GGA-PBEsol predicts that KHIBr in P63mc has a volume of the unit cell (8 atoms) of 322.0 Å³ and a volume per atom of 40.25 Å³.
r2SCAN+U predicts that VZn3O5 in Pca21, orthorhombic has a volume of the unit cell (72 atoms) of 812.2 Å³ and a volume per atom of 11.28 Å³.
vdW-DF2 predicts that K2Si2O5 in Cc, monoclinic has a volume of the unit cell of 1722 Å³ and a number of atoms in the cell of 108.
r²SCAN predicts that PtNiLa2N in P21/m, monoclinic has a volume of the unit cell (10 atoms) of 201.5 Å³.
rigid-ion Morse (force field) gives Ca2TiSnO6 in P4/mmm a volume of the unit cell of 121.9 Å³ and a number of atoms in the cell of 10.
r²SCAN predicts that Ti6ZnN4 in P63/mmc, hexagonal has a volume of the unit cell of 255.0 Å³ and a number of formula units Z of 2.
r²SCAN gives Cr4Hf2Ge3C3 in C2/c, monoclinic a volume of the unit cell (48 atoms) of 613.4 Å³.
LDA gives CSi2 in I-4m2 a volume of the unit cell of 151.0 Å³ and a number of formula units Z of 4.
rev-vdW-DF2 predicts that SrGe2I6 in C2/m, monoclinic has a volume of the unit cell (Z = 2) of 704.1 Å³.
HSE06 predicts that ordered CdS0.25Te0.75 in I-42m, tetragonal has a volume of the unit cell (16 atoms) of 521.6 Å³.
GGA-PBE predicts that ScBi2FeO6 in R3 has a volume of the unit cell (hexagonal axes, Z = 3) of 409.7 Å³.
r²SCAN gives IrLaB in Cmce, orthorhombic a volume of the unit cell (Z = 8) of 458.2 Å³.